| compound | symmetry | method | nearest neighbours (Mg–Zn) [Å] | nearest neighbours (Ba–Zn) [Å] |
|---|---|---|---|---|
| BaMg3Zn | P21/m | r²SCAN | 2.70 | 3.27 |